Computed values

* ZrPd4Pt3 in Immm: r2SCAN meta-GGA V_zz at the Zr nucleus 2.33 ×10²¹ V/m², quadrupole asymmetry parameter for zirconium 0.66, modulus of the zirconium nuclear quadrupole coupling e²Qq/h 9.93 MHz, Zr NQR frequency ν_NQR (highest line) 2.78 MHz
* tetragonal Tl2WBr6 in I4/m: r2SCAN+U+rVV10 V_zz at the Tl nucleus -1.86 ×10²¹ V/m², quadrupole asymmetry parameter for thallium 0.01, V_zz at the W nucleus -22.3 ×10²¹ V/m², quadrupole asymmetry parameter for tungsten 0.00
* hexagonal HfFe6Sn6 in P6/mmm: r2SCAN meta-GGA V_zz at the Hf nucleus -6.59 ×10²¹ V/m², quadrupole asymmetry parameter for hafnium 0.00, modulus of the hafnium nuclear quadrupole coupling e²Qq/h 537 MHz, Hf NQR frequency ν_NQR (highest line) 115 MHz, V_zz at the Fe nucleus 3.49 ×10²¹ V/m², quadrupole asymmetry parameter for iron 0.83
* orthorhombic CuAg2Zn in Imm2: r2SCAN meta-GGA V_zz at the Cu nucleus 1.23 ×10²¹ V/m², quadrupole asymmetry parameter for copper 0.14, modulus of the copper nuclear quadrupole coupling e²Qq/h 6.53 MHz, Cu NQR frequency ν_NQR (highest line) 3.28 MHz, V_zz at the Zn nucleus 0.81 ×10²¹ V/m², quadrupole asymmetry parameter for zinc 0.22